CoNiPd4 (Cmmm) by DFT-r2SCAN -> energy above hull 3 meV/atom, cohesive energy 4.32 eV/atom, states at Fermi level 0.80 per eV per atom, unenhanced Sommerfeld coefficient 11.34 mJ/(mol K²), density 10.93 g/cm³
V2Mo4Ga3C3 (C2/c) by DFT-r2SCAN -> energy above hull 40 meV/atom, cohesive energy 5.55 eV/atom, states at Fermi level 0.61 per eV per atom, unenhanced Sommerfeld coefficient 17.2 mJ/(mol K²), density 7.95 g/cm³
PtCu2Ga2 (C2/m) by DFT-r2SCAN -> energy above hull 71 meV/atom, cohesive energy 4.14 eV/atom, states at Fermi level 0.26 per eV per atom, unenhanced Sommerfeld coefficient 3.10 mJ/(mol K²), density 11.34 g/cm³, formation energy with spin-orbit coupling -0.296 eV/atom
Ca2LaGaN (P4/mmm) by DFT-r2SCAN -> energy above hull 14 meV/atom, cohesive energy 3.99 eV/atom, states at Fermi level 0.72 per eV per atom, unenhanced Sommerfeld coefficient 8.50 mJ/(mol K²), density 4.22 g/cm³
Ag3ReCl8 (C222) by r2SCAN+rVV10 -> energy above hull 22 meV/atom, cohesive energy 3.09 eV/atom, states at Fermi level 0.36 per eV per atom, unenhanced Sommerfeld coefficient 10.3 mJ/(mol K²), density 4.46 g/cm³, formation energy with spin-orbit coupling -0.747 eV/atom
Ni5CuZn6 (Cmmm) by DFT-r2SCAN -> energy above hull 16 meV/atom, cohesive energy 3.21 eV/atom, states at Fermi level 0.47 per eV per atom, unenhanced Sommerfeld coefficient 13.3 mJ/(mol K²), density 8.86 g/cm³
Y3Ag3SnSe8 (R-3m) by r2SCAN+rVV10 -> energy above hull 52 meV/atom, cohesive energy 4.36 eV/atom, states at Fermi level 0.05 per eV per atom, unenhanced Sommerfeld coefficient 1.6 mJ/(mol K²), density 5.94 g/cm³, formation energy with spin-orbit coupling -1.178 eV/atom
Ca6MgNi2 (Immm) by DFT-r2SCAN -> energy above hull 45 meV/atom, cohesive energy 2.65 eV/atom, states at Fermi level 0.74 per eV per atom, unenhanced Sommerfeld coefficient 15.66 mJ/(mol K²), density 2.37 g/cm³
Y2MnFeCl2 (P3m1) by r2SCAN+rVV10 -> energy above hull 88 meV/atom, cohesive energy 4.46 eV/atom, states at Fermi level 0.24 per eV per atom, unenhanced Sommerfeld coefficient 3.42 mJ/(mol K²), density 4.45 g/cm³
VRu2Be (P4/mmm) by DFT-r2SCAN -> energy above hull 0.0 meV/atom, cohesive energy 5.68 eV/atom, states at Fermi level 0.49 per eV per atom, unenhanced Sommerfeld coefficient 4.64 mJ/(mol K²), density 9.03 g/cm³
Y2ZnGa3 (Pmm2) by DFT-r2SCAN -> energy above hull 32 meV/atom, cohesive energy 3.73 eV/atom, states at Fermi level 0.49 per eV per atom, unenhanced Sommerfeld coefficient 6.96 mJ/(mol K²), density 6.18 g/cm³
Zr2Bi (Cmcm) by DFT-r2SCAN -> energy above hull 53 meV/atom, cohesive energy 4.92 eV/atom, states at Fermi level 0.71 per eV per atom, unenhanced Sommerfeld coefficient 5.01 mJ/(mol K²), density 9.28 g/cm³, formation energy with spin-orbit coupling -0.328 eV/atom
Ti4CuGaC2 (P-6m2) by DFT-r2SCAN -> energy above hull 87 meV/atom, cohesive energy 5.74 eV/atom, states at Fermi level 0.52 per eV per atom, unenhanced Sommerfeld coefficient 9.76 mJ/(mol K²), density 5.46 g/cm³
Fe3Ni4Ga (I4/mmm) by DFT-r2SCAN -> energy above hull 24 meV/atom, cohesive energy 4.59 eV/atom, states at Fermi level 0.50 per eV per atom, unenhanced Sommerfeld coefficient 9.52 mJ/(mol K²), density 8.58 g/cm³
CoTh4Se2S (P2/m) by r2SCAN+rVV10 -> energy above hull 9 meV/atom, cohesive energy 6.33 eV/atom, states at Fermi level 0.61 per eV per atom, unenhanced Sommerfeld coefficient 11.44 mJ/(mol K²), density 9.72 g/cm³, formation energy with spin-orbit coupling -1.469 eV/atom
Au7Sb3 (Immm) by DFT-r2SCAN -> energy above hull 56 meV/atom, cohesive energy 3.13 eV/atom, states at Fermi level 0.38 per eV per atom, unenhanced Sommerfeld coefficient 8.9 mJ/(mol K²), density 13.27 g/cm³, formation energy with spin-orbit coupling 0.033 eV/atom
Sr6ZnGa2 (Immm) by DFT-r2SCAN -> energy above hull 59 meV/atom, cohesive energy 2.21 eV/atom, states at Fermi level 0.71 per eV per atom, unenhanced Sommerfeld coefficient 14.94 mJ/(mol K²), density 3.50 g/cm³
BaAg (Pnma) by DFT-r2SCAN -> energy above hull 0.0 meV/atom, cohesive energy 2.72 eV/atom, states at Fermi level 0.66 per eV per atom, unenhanced Sommerfeld coefficient 3.14 mJ/(mol K²), density 5.63 g/cm³; vs lab value: density = 5.68 g/cm³ (FeB type, X-ray diffraction)
CaPuBr4 (C2/m) by r2SCAN+rVV10 -> energy above hull 35 meV/atom, cohesive energy 4.00 eV/atom, states at Fermi level 0.07 per eV per atom, unenhanced Sommerfeld coefficient 0.96 mJ/(mol K²), density 5.05 g/cm³, formation energy with spin-orbit coupling -1.963 eV/atom
Rh3B2 (Fdd2) by DFT-r2SCAN -> energy above hull 46 meV/atom, cohesive energy 6.07 eV/atom, states at Fermi level 0.47 per eV per atom, unenhanced Sommerfeld coefficient 5.55 mJ/(mol K²), density 9.48 g/cm³
YbNiAl2 (Cmcm) by DFT-r2SCAN -> energy above hull 0.0 meV/atom, cohesive energy 4.05 eV/atom, states at Fermi level 1.26 per eV per atom, unenhanced Sommerfeld coefficient 11.84 mJ/(mol K²), density 6.75 g/cm³, formation energy with spin-orbit coupling -0.605 eV/atom
CaMn4In8 (I4/mmm) by DFT-r2SCAN -> energy above hull 30 meV/atom, cohesive energy 2.78 eV/atom, states at Fermi level 0.42 per eV per atom, unenhanced Sommerfeld coefficient 12.9 mJ/(mol K²), density 6.98 g/cm³
Cu2S (Imm2) by DFT-r2SCAN -> energy above hull 66 meV/atom, cohesive energy 3.74 eV/atom, states at Fermi level 0.005 per eV per atom, unenhanced Sommerfeld coefficient 0.036 mJ/(mol K²), density 5.81 g/cm³; vs lab value: Cu2S (chalcocite, P21/c): density = 5.65 g/cm³ (298 K); Cu2S (phase not stated): cohesive energy = 3.55 eV per atom (heats of formation)
TlCuMnTe2Se (P21/m) by r2SCAN+rVV10 -> energy above hull 44 meV/atom, cohesive energy 3.33 eV/atom, states at Fermi level 0.37 per eV per atom, unenhanced Sommerfeld coefficient 5.28 mJ/(mol K²), density 7.29 g/cm³, formation energy with spin-orbit coupling -0.370 eV/atom